First-principles data

Task: estimate the r2SCAN+SOC result for electrons as charge carriers in Sr$_2$BaSi$_3$O$_9$ (space group P$\bar{1}$).
Answer: Seebeck coefficient S at T = 300 K and doping concentration 1e+18 cm⁻³ -391 μV K⁻¹, Seebeck coefficient S at T = 300 K and doping concentration 1e+19 cm⁻³ -202 μV K⁻¹ and Seebeck coefficient S at T = 300 K and doping concentration 1e+20 cm⁻³ -62 μV K⁻¹

Task: estimate the HSE06+SOC result for holes in BaYAuTe2Se (space group Cmcm).
Answer: Seebeck coefficient S at T = 300 K and doping concentration 1e+18 cm⁻³ 358 μV K⁻¹, Seebeck coefficient S at T = 300 K and doping concentration 1e+19 cm⁻³ 176 μV K⁻¹, Seebeck coefficient S at T = 300 K and doping concentration 1e+20 cm⁻³ 66 μV K⁻¹ and Seebeck coefficient S at T = 300 K and doping concentration 1e+21 cm⁻³ 23 μV K⁻¹

Q: What does r2SCAN+SOC give for mobile holes (h⁺) in SrSF (space group Cmce)?
A: The Seebeck coefficient S at T = 300 K and doping concentration 1e+18 cm⁻³ is 552 μV K⁻¹, the Seebeck coefficient S at T = 300 K and doping concentration 1e+19 cm⁻³ is 354 μV K⁻¹, the Seebeck coefficient S at T = 300 K and doping concentration 1e+20 cm⁻³ is 159 μV K⁻¹ and the Seebeck coefficient S at T = 300 K and doping concentration 1e+21 cm⁻³ is 24 μV K⁻¹.

Q: What does HSE06+SOC give for mobile holes (h⁺) in SiC (space group P3m1)?
A: The Seebeck coefficient S at T = 300 K and doping concentration 1e+18 cm⁻³ is 591 μV K⁻¹, the Seebeck coefficient S at T = 300 K and doping concentration 1e+19 cm⁻³ is 394 μV K⁻¹, the Seebeck coefficient S at T = 300 K and doping concentration 1e+20 cm⁻³ is 205 μV K⁻¹ and the Seebeck coefficient S at T = 300 K and doping concentration 1e+21 cm⁻³ is 63 μV K⁻¹.